Task: estimate the DFT-r2SCAN result for Rb6HgO4 (rubidium mercury oxide) [P6_3mc, #186].
Answer: calculated minimum direct band gap with spin-orbit coupling 1.60 eV

Q: What does DFT-r2SCAN give for As1 F3 I1 Rb1 [P-1, #2]?
A: The calculated minimum direct band gap with spin-orbit coupling is 3.69 eV.

Task: estimate the r2SCAN+rVV10 result for Br4 Cs1 Ge1 Tl1 [I4mm, #107].
Answer: calculated minimum direct band gap with spin-orbit coupling 1.21 eV

Q: What does DFT-r2SCAN give for Ac2Zr2O7 (actinium zirconium oxide) [Fd-3m, #227]?
A: The calculated minimum direct band gap with spin-orbit coupling is 4.63 eV.

Q: What does r2SCAN+rVV10 give for C24H16Cu2FeI4N8 [P-1]?
A: The calculated minimum direct band gap with spin-orbit coupling is 1.85 eV.

Q: What does r2SCAN+rVV10 give for Ag2HgSCl2 [Cmc21]?
A: The calculated minimum direct band gap with spin-orbit coupling is 2.00 eV.

Task: estimate the r2SCAN+rVV10 result for Au(H5O2)(NO3)4·H2O [C2/c, #15].
Answer: calculated minimum direct band gap with spin-orbit coupling 2.63 eV

Measurements on Cd0.75Hg0.25Te (alloy, F-43m) find an optical gap of 1.15 eV (film, electrodeposited as x = 0.72, annealed at 300 C with Hg loss, optical absorption).
Q: What does r2SCAN+rVV10 give for HgCd3Te4 (mercury cadmium telluride) [P-43m, #215]?
A: The calculated minimum direct band gap with spin-orbit coupling is 0.45 eV.

Q: What does DFT-r2SCAN give for Bi1 Nb3 O24 P6 [R3, #146]?
A: The calculated minimum direct band gap with spin-orbit coupling is 2.84 eV.

Task: estimate the r2SCAN+rVV10 result for Ag2 Br2 Cu1 I1 [Cmc2_1, #36].
Answer: calculated minimum direct band gap with spin-orbit coupling 1.03 eV

Task: estimate the r2SCAN+rVV10 result for K2SrThS4 [P2/m].
Answer: calculated minimum direct band gap with spin-orbit coupling 2.71 eV

Q: What does r2SCAN+rVV10 give for Cs2CaHgCl6 (cesium calcium mercury chloride) [Fm-3m, #225]?
A: The calculated minimum direct band gap with spin-orbit coupling is 3.44 eV.